Calculated properties

According to PBEsol+DMFT, the (110) surface of V5RhPt4 (space group P4/mmm) (3.8 Å film) has a largest lasting magnetic moment of any d shell in the paramagnetic regime of 0.817 μB, a largest equal-time local magnetic moment of any d shell of 2.099 μB and a QP mass enhancement of 1.629.
According to r2SCAN, Sc6BiAs2Se3 (space group C2/m) has an absorptive part of the interband relative permittivity at 3 eV of 9.2 and an absorptive part of the interband relative permittivity at 5 eV of 9.2.
According to r2SCAN with HSE06 band edges, a-ZrO<sub>2</sub> covered by Mo<sub>3</sub>Si (remark: a learned potential made the glass; doubtful) has a hole barrier height of 3.742 eV.
At the TASK level, InNbF<sub>8</sub> (space group #38) shows a median optical excitation energy of 11.56 eV.
According to r2SCAN, Fe<sub>3</sub>Co<sub>4</sub>Al (space group #123) has a Fe-3d N(E<sub>F</sub>) per eV per Fe atom of 0.10, a Co-3d N(E<sub>F</sub>) per eV per Co atom of 0.094 and an Al-3p N(E<sub>F</sub>) per eV per Al atom of 0.20.
At the r2SCAN+rVV10 level, BaPdThTe<sub>3</sub> (space group #63) shows a distance to the convex hull of 0.0 meV per atom, an atomisation energy per atom of 4.92 eV atom⁻¹, a density of 7.48 g/cm³ and an E<sub>form</sub> (SOC) of -1.486 eV atom⁻¹.
According to r2SCAN+D3(BJ), Ba2TlO3Br (space group P4/nmm) has a harmonic average of the effective mass of holes over crystal directions of 0.759 mₑ.
According to r2SCAN, Hf<sub>4</sub>ZnPN<sub>2</sub> (space group #187) has an EFG tensor eigenvalue V<sub>zz</sub> for N of -0.24 ×10²¹ V/m², an EFG asymmetry parameter η at the N site of 0.00, an abs(C<sub>Q</sub>) for N of 0.120 MHz and a highest N NQR frequency of 0.090 MHz.
At the r2SCAN+D3(BJ) level, Cs2TeO3 (space group P321) shows a computed band gap E<sub>g</sub> of 3.89 eV.
At the LDA+U level, Cs<sub>2</sub>NiF<sub>5</sub> (space group #123) shows a net magnetic moment μ of 0.00 μB/atom.
At the r2SCAN level, LaY<sub>4</sub>S<sub>6</sub> (space group #63) shows a position of the reflectivity dip of 520 nm and a reflectance at the dip of 10 %.
At the rSCAN level, V<sub>5</sub>Cr<sub>3</sub> (space group #123) shows an optical reflectivity at a wavelength of 589 nm of 58.18 %, a n at 589 nm of 3.987, a 589 nm extinction coefficient of 3.642, a n at 193 nm of 0.583 and a 193 nm extinction coefficient of 2.385.
At the r2SCAN level, NbPdGa (space group #107) shows a DOS within ~0.2 eV of E<sub>F</sub> of 0.376 states/eV per atom, an average v<sub>F</sub> of 5.203 10⁵ m/s, an unscreened plasma energy averaged over polarisation directions of 4.577 eV, a free-carrier plasma energy in the ab plane of 4.838 eV, an ω<sub>p</sub> ∥ c of 4.003 eV and a ρ<sub>0λ</sub> averaged over transport directions of 14.20 10⁻¹⁶ Ω m².
At the r2SCAN level, VPd5Au2 (space group I4/mmm) shows a net magnetic moment μ of 0.00 μB/atom.
According to r2SCAN+U shifted to the HSE06 gap, alpha-VO(TeO<sub>3</sub>) has a static refractive index n(0) of 2.24, a clamped-ion dielectric permittivity ε(∞) of 5.00, a n at 589 nm of 2.34, a long-wavelength birefringence of 0.119, a refractive-index anisotropy at 589 nm of 0.145 and a lowest photon energy with direct absorption coefficient α<sub>dir</sub> ≥ 1 μm⁻¹ of 2.79 eV.
According to EAM (force field), Ag4Au5Pd (space group P2/m) has a K<sub>0</sub> of 144 GPa.